Q: What does r²SCAN+rVV10 give for glassy Ge23In17Se60 (remark: a learned potential made the glass)?
A: The isochoric specific heat capacity from harmonic phonons at 100 K is 0.212 J g⁻¹ K⁻¹, the isochoric specific heat capacity from harmonic phonons at 150 K is 0.251 J g⁻¹ K⁻¹, the isochoric specific heat capacity from harmonic phonons at 200 K is 0.269 J g⁻¹ K⁻¹, the isochoric specific heat capacity from harmonic phonons at 250 K is 0.279 J g⁻¹ K⁻¹, the isochoric specific heat capacity from harmonic phonons at 300 K is 0.285 J g⁻¹ K⁻¹ and the isochoric specific heat capacity from harmonic phonons at 400 K is 0.290 J g⁻¹ K⁻¹.

Q: What does r²SCAN+rVV10 give for HfGeS4 in Cmc2_1, orthorhombic (calculated at 300 K)?
A: The median phonon group velocity (heat-carrying modes, κ_max direction) is 2.2 km s⁻¹ and the κ-weighted median phonon lifetime for transport along the most conductive direction is 19 ps.